Computed values

According to DFT (r2SCAN), BaRuTeO6 [No. 149] (at 300 K) has a lattice thermal conductivity of 5.4 W/(m K), an isotopically pure lattice thermal conductivity of 5.4 W/(m K), a lattice thermal conductivity in 100 nm grains of 4.0 W/(m K), a lattice thermal diffusivity of 2.6 mm²/s, an isochoric heat capacity of 2.05 MJ/(m³ K) and a heat capacity weighted anharmonic linewidth percent of frequency of 1.6. At the DFT (r2SCAN) level, CuNb(PO4)2 [P21/m] (at 300 K) shows a lattice thermal conductivity (a) of 3.3 W/(m K), a lattice thermal conductivity (b) of 4.1 W/(m K) and a lattice thermal conductivity (c) of 3.1 W/(m K).